First-principles data

Task: estimate the r2SCAN meta-GGA result for La3Pt3Ga (C2/m).
Answer: electron occupation of the 4s subshell per gallium atom 1.2, occupied Ga 4s band center relative to the Fermi level -6.53 eV, electron occupation of the 4p subshell per gallium atom 2.0 and occupied Ga 4p band center relative to the Fermi level -2.99 eV